| Crystal | Symmetry | System | Theory | Result |
|---|---|---|---|---|
| RbGa3O5 | Pna2_1, No. 33 | H interstitial | r²SCAN, against HSE06's band edges | donor ionization energy ΔED from the conduction band edge 0.11 eV; EA − EV 3.87 eV; depth of the deepest CTL from the closest band edge 0.11 eV; ΔE_form(H_i, q = +1, EF = E_VBM) for a H2 gas reservoir -2.49 eV |
| In2TeS5 | P1 | interstitial Li | r²SCAN+rVV10, against HSE06's band edges | donor ionization energy ΔED from the conduction band edge 1.03 eV; EA − EV 1.56 eV; depth of the deepest CTL from the closest band edge 1.03 eV |
| Si | - | substitutional Ir impurity | r²SCAN, against HSE06's band edges | donor ionization energy ΔED from the conduction band edge 0.60 eV; EA − EV 0.95 eV; depth of the deepest CTL from the closest band edge 0.54 eV |
| Ba2ZnO3 | C2/c, No. 15 | Fe interstitial | r²SCAN, against HSE06's band edges | donor ionization energy ΔED from the conduction band edge 1.35 eV; depth of the deepest CTL from the closest band edge 2.17 eV |